Calculated properties

PBEsol+DMFT at 600 K with a fixed double counting, paramagnetic run on NiCo (space group No. 164), double counting: fixed, bands: pbesol, kelvin: 600 finished: energy gap from paramagnetic DMFT = 0.0 eV, DMFT mass enhancement = 1.97, linear specific-heat coefficient γ (DMFT, per f.u.) = 21.6 mJ/(mol K²), maximum persistent local moment μ_loc (one Cartesian component, paramagnetic DMFT) = 0.73 μ_B, largest DMFT instantaneous on-site magnetic moment (z component) = 1.61 μ_B
r2SCAN+DMFT at 600 K with a fixed double counting, paramagnetic run on Ni4Cu3NaO12 (space group No. 204), double counting: fixed, bands: r2scan, kelvin: 600 finished: energy gap from paramagnetic DMFT = 0.0 eV, DMFT mass enhancement = 1.48, linear specific-heat coefficient γ (DMFT, per f.u.) = 29.8 mJ/(mol K²), maximum persistent local moment μ_loc (one Cartesian component, paramagnetic DMFT) = 0.27 μ_B, largest DMFT instantaneous on-site magnetic moment (z component) = 1.23 μ_B
PBEsol+DMFT at 600 K with a fixed double counting, paramagnetic run on Ti2Mn2CoSn (space group P-3m1), double counting: fixed, bands: pbesol, kelvin: 600 finished: energy gap from paramagnetic DMFT = 0.0 eV, DMFT mass enhancement = 1.83, linear specific-heat coefficient γ (DMFT, per f.u.) = 39.5 mJ/(mol K²), maximum persistent local moment μ_loc (one Cartesian component, paramagnetic DMFT) = 0.95 μ_B, largest DMFT instantaneous on-site magnetic moment (z component) = 2.19 μ_B
r2SCAN+DMFT at 600 K with U = 10.1 eV and a fixed double counting, paramagnetic run on CoSrO3 (space group No. 12), u: 10.1, double counting: fixed, kelvin: 600 finished: energy gap from paramagnetic DMFT = 0.0 eV, maximum persistent local moment μ_loc (one Cartesian component, paramagnetic DMFT) = 0.82 μ_B, largest DMFT instantaneous on-site magnetic moment (z component) = 1.54 μ_B
PBEsol+DMFT at 600 K with U = 3.5 eV and J = 0.49 eV, paramagnetic run on Mo3ZrN4 (space group No. 221), u: 3.5, j: 0.49, double counting: following, bands: pbesol, kelvin: 600 finished: energy gap from paramagnetic DMFT = 0.0 eV, DMFT mass enhancement = 1.24, linear specific-heat coefficient γ (DMFT, per f.u.) = 16.7 mJ/(mol K²), maximum persistent local moment μ_loc (one Cartesian component, paramagnetic DMFT) = 0.27 μ_B, largest DMFT instantaneous on-site magnetic moment (z component) = 1.702 μ_B
r2SCAN+DMFT at 600 K with a fixed double counting, paramagnetic run on Al3Mn4Ti2 (space group No. 164), double counting: fixed, kelvin: 600 finished: energy gap from paramagnetic DMFT = 0.0 eV, largest DMFT instantaneous on-site magnetic moment (z component) = 2.34 μ_B
r2SCAN+DMFT at 600 K with a fixed double counting, paramagnetic run on Ti3ZrN4 (space group No. 166), double counting: fixed, bands: r2scan, kelvin: 600 finished: energy gap from paramagnetic DMFT = 0.0 eV, DMFT mass enhancement = 1.16, linear specific-heat coefficient γ (DMFT, per f.u.) = 7.9 mJ/(mol K²), long-time local moment from DMFT = 0.10 μ_B, DMFT instantaneous local magnetic moment = 1.434 μ_B
r2SCAN+DMFT at 600 K with a fixed double counting, paramagnetic run on Pd9NbY2 (space group No. 123) finished: energy gap from paramagnetic DMFT = 0.0 eV
PBEsol+DMFT at 600 K with a fixed double counting, paramagnetic run on GaCoMg (space group No. 91), double counting: fixed, bands: pbesol, kelvin: 600 finished: energy gap from paramagnetic DMFT = 0.0 eV, DMFT mass enhancement = 1.63, linear specific-heat coefficient γ (DMFT, per f.u.) = 12.1 mJ/(mol K²), maximum persistent local moment μ_loc (one Cartesian component, paramagnetic DMFT) = 0.41 μ_B, largest DMFT instantaneous on-site magnetic moment (z component) = 1.41 μ_B
r2SCAN+DMFT at 600 K with a fixed double counting, paramagnetic run on Pd19Ni2Sr9 (space group No. 164), double counting: fixed, bands: r2scan, kelvin: 600 finished: energy gap from paramagnetic DMFT = 0.0 eV, maximum persistent local moment μ_loc (one Cartesian component, paramagnetic DMFT) = 0.78 μ_B, largest DMFT instantaneous on-site magnetic moment (z component) = 1.03 μ_B
PBEsol+DMFT at 600 K with a fixed double counting, paramagnetic run on Ga4Fe10V5Si (space group No. 87), double counting: fixed, bands: pbesol, kelvin: 600 finished: energy gap from paramagnetic DMFT = 0.0 eV, DMFT mass enhancement = 1.53, linear specific-heat coefficient γ (DMFT, per f.u.) = 50.0 mJ/(mol K²), maximum persistent local moment μ_loc (one Cartesian component, paramagnetic DMFT) = 0.28 μ_B, largest DMFT instantaneous on-site magnetic moment (z component) = 1.74 μ_B
PBEsol+DMFT at 600 K with a fixed double counting, paramagnetic run on inverse perovskite InTi3C, double counting: fixed, bands: pbesol, kelvin: 600 finished: energy gap from paramagnetic DMFT = 0.0 eV, DMFT mass enhancement = 1.26, linear specific-heat coefficient γ (DMFT, per f.u.) = 10.1 mJ/(mol K²), maximum persistent local moment μ_loc (one Cartesian component, paramagnetic DMFT) = 0.17 μ_B, largest DMFT instantaneous on-site magnetic moment (z component) = 1.61 μ_B
r2SCAN+DMFT at 600 K with a fixed double counting, paramagnetic run on Ti4CrFeC4H2 (space group No. 99), double counting: fixed, bands: r2scan, kelvin: 600 finished: energy gap from paramagnetic DMFT = 0.0 eV, maximum persistent local moment μ_loc (one Cartesian component, paramagnetic DMFT) = 1.38 μ_B, largest DMFT instantaneous on-site magnetic moment (z component) = 2.48 μ_B
PBEsol+DMFT at 600 K with U = 6.8 eV and a fixed double counting, paramagnetic run on Co7H (space group No. 166), u: 6.8, double counting: fixed, kelvin: 600 finished: energy gap from paramagnetic DMFT = 0.0 eV, DMFT mass enhancement = 2.10, linear specific-heat coefficient γ (DMFT, per f.u.) = 92.3 mJ/(mol K²), maximum persistent local moment μ_loc (one Cartesian component, paramagnetic DMFT) = 0.80 μ_B, largest DMFT instantaneous on-site magnetic moment (z component) = 1.62 μ_B
r2SCAN+DMFT at 600 K with a fixed double counting, paramagnetic run on Be3Rh4Co5 (space group No. 123), double counting: fixed, bands: r2scan, kelvin: 600 finished: energy gap from paramagnetic DMFT = 0.0 eV
r2SCAN+DMFT at 600 K with a fixed double counting, paramagnetic run on AlMn2C (space group No. 194), double counting: fixed, bands: r2scan, kelvin: 600 finished: energy gap from paramagnetic DMFT = 0.0 eV, maximum persistent local moment μ_loc (one Cartesian component, paramagnetic DMFT) = 1.23 μ_B, largest DMFT instantaneous on-site magnetic moment (z component) = 2.24 μ_B
r2SCAN+DMFT at 600 K with a fixed double counting, paramagnetic run on V2Ti4ZnMg5N12 (space group No. 12), double counting: fixed, bands: r2scan, kelvin: 600 finished: energy gap from paramagnetic DMFT = 0.0 eV, maximum persistent local moment μ_loc (one Cartesian component, paramagnetic DMFT) = 0.90 μ_B, largest DMFT instantaneous on-site magnetic moment (z component) = 1.68 μ_B
r2SCAN+DMFT at 600 K with a fixed double counting, paramagnetic run on VLuSi (space group No. 189), double counting: fixed, bands: r2scan, kelvin: 600 finished: energy gap from paramagnetic DMFT = 0.0 eV, maximum persistent local moment μ_loc (one Cartesian component, paramagnetic DMFT) = 0.91 μ_B, largest DMFT instantaneous on-site magnetic moment (z component) = 2.16 μ_B
PBEsol+DMFT at 600 K with a fixed double counting, paramagnetic run on Fe2B7 (space group No. 55) finished: energy gap from paramagnetic DMFT = 0.0 eV, DMFT mass enhancement = 1.52, linear specific-heat coefficient γ (DMFT, per f.u.) = 18.7 mJ/(mol K²), largest DMFT instantaneous on-site magnetic moment (z component) = 1.74 μ_B, maximum persistent local moment μ_loc (one Cartesian component, paramagnetic DMFT) = 0.40 μ_B
PBEsol+DMFT at 600 K with a fixed double counting, paramagnetic run on Al4Fe3Mn (space group No. 123) finished: energy gap from paramagnetic DMFT = 0.0 eV, largest DMFT instantaneous on-site magnetic moment (z component) = 2.89 μ_B, maximum persistent local moment μ_loc (one Cartesian component, paramagnetic DMFT) = 2.45 μ_B
PBEsol+DMFT at 600 K with a fixed double counting, paramagnetic run on ZrTa2C3 (space group P-3m1), double counting: fixed, bands: pbesol, kelvin: 600 finished: energy gap from paramagnetic DMFT = 0.0 eV, DMFT mass enhancement = 1.03, linear specific-heat coefficient γ (DMFT, per f.u.) = 4.1 mJ/(mol K²), long-time local moment from DMFT = 0.03 μ_B, DMFT instantaneous local magnetic moment = 1.615 μ_B
PBEsol+DMFT at 600 K with a fixed double counting, paramagnetic run on NiSrN (space group No. 62) finished: energy gap from paramagnetic DMFT = 0.0 eV, DMFT mass enhancement = 1.83, linear specific-heat coefficient γ (DMFT, per f.u.) = 9.9 mJ/(mol K²), largest DMFT instantaneous on-site magnetic moment (z component) = 1.10 μ_B, maximum persistent local moment μ_loc (one Cartesian component, paramagnetic DMFT) = 0.29 μ_B
PBEsol+DMFT at 600 K with a fixed double counting, paramagnetic run on Cu3Pd4Ni2 (space group No. 139), double counting: fixed, bands: pbesol, kelvin: 600 finished: energy gap from paramagnetic DMFT = 0.0 eV, maximum persistent local moment μ_loc (one Cartesian component, paramagnetic DMFT) = 0.64 μ_B, largest DMFT instantaneous on-site magnetic moment (z component) = 1.07 μ_B
PBEsol+DMFT at 600 K with no U on the anions and a fixed double counting, paramagnetic run on NiCaN (space group No. 131), double counting: fixed, bands: pbesol, kelvin: 600 finished: energy gap from paramagnetic DMFT = 0.0 eV, DMFT mass enhancement = 1.37, linear specific-heat coefficient γ (DMFT, per f.u.) = 4.3 mJ/(mol K²), maximum persistent local moment μ_loc (one Cartesian component, paramagnetic DMFT) = 0.14 μ_B, largest DMFT instantaneous on-site magnetic moment (z component) = 1.05 μ_B